DFT results

Within HSE, Ga7Te10 [R32] is found to have a undoped Seebeck coefficient (900 K) of -443 μV/K.
CdZnO2 [Pna21] was studied in HSE06 + spin-orbit coupling, where its undoped Seebeck coefficient (a, 900 K) equals -685 μV/K, its undoped Seebeck coefficient (b, 900 K) equals -695 μV/K and its undoped Seebeck coefficient (c, 900 K) equals -732 μV/K.